DFT results

formula; space group; method; result
BaBiAuTe3; P2_1/m, no. 11; r²SCAN+rVV10 shifted to the HSE06 gap; "static refractive index n(0) 3.49; high-frequency relative permittivity 12.2; RI at 589 nm 4.55; optical birefringence (λ → ∞) 0.222; birefringence Δn at 589 nm 0.652; lowest photon energy with direct absorption coefficient α_dir ≥ 1 μm⁻¹ 1.51 eV"
Ba9As4S15; R3m; r²SCAN+rVV10 shifted to the HSE06 gap; "static refractive index n(0) 2.24; high-frequency relative permittivity 5.04; RI at 589 nm 2.37; optical birefringence (λ → ∞) 0.083; birefringence Δn at 589 nm 0.077; Abbe's number 11"
PbRhTeO6; P-31c, no. 163; r²SCAN shifted to the HSE06 gap; "static refractive index n(0) 2.55; high-frequency relative permittivity 6.52; RI at 589 nm 2.37; optical birefringence (λ → ∞) 0.290; birefringence Δn at 589 nm 0.776; lowest photon energy with direct absorption coefficient α_dir ≥ 1 μm⁻¹ 1.34 eV"
C16H22Ce2O14P4; P-1, no. 2; r²SCAN+rVV10 shifted to the HSE06 gap; "static refractive index n(0) 1.65; high-frequency relative permittivity 2.72; RI at 589 nm 1.66; optical birefringence (λ → ∞) 0.153; birefringence Δn at 589 nm 0.164; Abbe's number 57"